DFT results

Task: estimate the r2SCAN result for Cs2Te3 (No. 36).
Answer: cell volume V 940.8 Å³, number of atoms in the cell 20 and volume per atom 47.04 Å³

Q: What does PBEsol+D3 give for CdI2-type Se2Sn?
A: The cell volume V is 76.23 Å³ and the number of formula units Z is 1.